{"compound": "Y₃ZnGa₃ intermetallic", "space_group": "C2/m", "method": "r2SCAN meta-GGA", "nearest neighbours (Zn–Ga) [Å]": 2.53, "nearest neighbours (Ga–Ga) [Å]": 2.57, "nearest neighbours (Y–Ga) [Å]": 3.01}